First-principles data

compound, symmetry, method, density of states at the Fermi level [per eV per atom]
PdCu6Au intermetallic, "P-6m2, no. 187", r2SCAN, 0.27
AgCrPuO6, P-31c, r²SCAN+U, 0.29
Hf3CoBi intermetallic, "P21/m, no. 11", r2SCAN, 0.66
NbSe3, P21/m, r²SCAN+rVV10, 0.17